DFT results

formula, space group, case, theory, lowest optical phonon at the zone centre (negative if imaginary) [cm⁻¹]
AgNCO, P21/m, "ε_biax = +2% in the (001) plane, all other strains zero", r2SCAN+D3(BJ), 34.67
BaBi2Al2O7 (barium bismuth aluminum oxide), R32, (0001)-plane biaxial strain: -0.75%, HSE06 hybrid DFT, 36.66
MnFeAl2 intermetallic, P4/mmm, "ε_biax = +2% in the (100) plane, all other strains zero", DFT (PBEsol), 201.4
Ga4NAs2Sb, I-4, -, DFT (PBEsol), 72.98
La2Pt2Mg intermetallic, Immm, -, DFT (PBEsol), 77.77
CaPdGa6 intermetallic, P4/mmm, -, DFT (PBEsol), 46.22
WTa5Ag2 intermetallic, P-4m2, -, EAM (force field), 77.56
chalcopyrite copper gallium disulfide, -, -1% uniaxial strain parallel to [110], DFT (PBEsol), 83.67